| Compound | Space group | System | Theory | Remark | Result |
|---|---|---|---|---|---|
| MnHfV2O6 | P1, #1 | - | r2SCAN+U shifted to the HSE06 gap | - | static refractive index n(0) 2.19; high-frequency dielectric constant ε∞ 4.81; index of refraction n for 589 nm light 2.33; static electronic birefringence 0.130; birefringence Δn at 589 nm 0.211; absorption threshold for vertical transitions at α = 1 μm⁻¹ 2.55 eV |
| Nd2MgCu2 | P4/mbm, #127 | - | r2SCAN | - | reflectance trough wavelength 490 nm; reflectance at the dip 45 % |
| PdIn2 | R-3m, #166 | on the lattice of AgIn2 | r2SCAN | without LO-TO splitting | maximum zone-center phonon frequency (no LO-TO splitting) 121 cm⁻¹ |
| TiN(001)//In0.5Ga0.5As(001) interface, Zn on Ga/In site | - | 1.44×10¹⁴ per cm² | HSE06 | an idealized interface; the same calculation in r2SCAN failed its lab check on Si and Ge | interfacial segregation energy relative to bulk In0.5Ga0.5As -0.46 eV |